Calculated properties

According to r2SCAN, BiTaTi (#129) has a magnetic moment of 0.00 μB/formula unit. At the r2SCAN level, PdIr₄Y₅ (#123) shows a magnetic moment of 0.23 μB/formula unit. According to PBEsol, CuGd₂O₄ (#139) (remark: other calculations of this phase find no net moment) has a magnetic moment of 13.92 μB/formula unit. According to PBE, MgPd2Bi (Fm-3m) has a magnetic moment of 0.00 μB/formula unit. According to r2SCAN+rVV10, VZr₂HfTe₈ (#12) (remark: another spin order may be lower) has a magnetic moment of 1.50 μB/formula unit. According to LDA, Cu₈Ni₂IrCo (#139) (remark: another spin order may be lower) has a magnetic moment of 2.11 μB/formula unit. According to PBEsol, ZrV4As2 (P42/mnm) has a magnetic moment of 0.00 μB/formula unit. At the r2SCAN+rVV10 level, ZnLiI₃ (#1) shows a magnetic moment of 0.00 μB/formula unit.